Simulation summary

[SevenNet-l3i5 (machine-learned potential)] V2FeC2 (No. 36): lowest zone-center optical phonon frequency (negative if imaginary) = 113.9 cm⁻¹
[DFT (PBEsol)] Cs2RuZnC6N6 (No. 225): lowest zone-center optical phonon frequency (negative if imaginary) = -43.96 cm⁻¹